Simulation summary

Q: What does r2SCAN with spin–orbit coupling give for BaMoFeP2 in No. 119?
A: The magnetic anisotropy constant is 0.29 MJ/m³, the magnetic anisotropy field is 2.6 T, the magnetic hardness parameter is 2.12, the bound on the energy product is 16 kJ/m³ and the spin magnetisation is 0.29 T.

Q: What does r2SCAN with spin–orbit coupling give for MnRhGe in No. 46?
A: The magnetic anisotropy constant is 0.23 MJ/m³, the magnetic anisotropy energy is 0.064 meV per magnetic atom, the magnetic anisotropy field is 0.55 T, the magnetic hardness parameter is 0.50, the bound on the energy product is 228 kJ/m³ and the spin magnetisation is 1.07 T.

Q: What does r2SCAN with spin–orbit coupling give for Ni2Pt7 in No. 162?
A: The magnetic anisotropy constant is 4.70 MJ/m³ and the magnetic anisotropy energy is 1.9 meV per magnetic atom.

Task: estimate the r2SCAN with spin–orbit coupling result for ScMoMn4 in No. 216.
Answer: magnetic anisotropy constant 0.77 MJ/m³ and magnetic anisotropy energy 0.11 meV per magnetic atom

Q: What does r2SCAN with spin–orbit coupling give for BaMn4Se8 in No. 166?
A: The magnetic anisotropy constant is 0.28 MJ/m³, the magnetic anisotropy energy is 0.16 meV per magnetic atom, the magnetic anisotropy field is 1.5 T, the magnetic hardness parameter is 1.30, the bound on the energy product is 42 kJ/m³ and the spin magnetisation is 0.46 T.

Q: What does r2SCAN with spin–orbit coupling give for LaNb2Co9 in No. 166?
A: The magnetic anisotropy constant is 4.44 MJ/m³, the magnetic anisotropy energy is 0.50 meV per magnetic atom, the magnetic anisotropy field is 11 T, the magnetic hardness parameter is 2.36, the bound on the energy product is 199 kJ/m³ and the spin magnetisation is 1.00 T.

Task: estimate the r2SCAN with spin–orbit coupling result for MnPd3O8 in No. 166.
Answer: magnetic anisotropy constant -0.18 MJ/m³ and magnetic anisotropy energy -0.16 meV per magnetic atom

Task: estimate the r2SCAN with spin–orbit coupling result for SrMnN2 in No. 14.
Answer: magnetic anisotropy constant 0.24 MJ/m³ and magnetic anisotropy energy 0.087 meV per magnetic atom

Task: estimate the r2SCAN with spin–orbit coupling result for NbMnCoIr in Pmmm.
Answer: magnetic anisotropy constant 3.07 MJ/m³, magnetic anisotropy energy 0.56 meV per magnetic atom, magnetic anisotropy field 6.7 T, magnetic hardness parameter 1.71, bound on the energy product 263 kJ/m³ and spin magnetisation 1.15 T

Q: What does r2SCAN with spin–orbit coupling give for Fe2RhPd2 in No. 12?
A: The magnetic anisotropy constant is 0.69 MJ/m³, the magnetic anisotropy energy is 0.15 meV per magnetic atom, the magnetic anisotropy field is 1.3 T, the magnetic hardness parameter is 0.69, the bound on the energy product is 364 kJ/m³ and the spin magnetisation is 1.35 T.

Task: estimate the r2SCAN with spin–orbit coupling result for V4Ru5Cu in No. 123.
Answer: magnetic anisotropy constant -0.0076 MJ/m³, magnetic anisotropy energy -0.0032 meV per magnetic atom and spin magnetisation 0.10 T

Q: What does r2SCAN with spin–orbit coupling give for MnSbSe2Cl in No. 12?
A: The magnetic anisotropy constant is 0.0092 MJ/m³.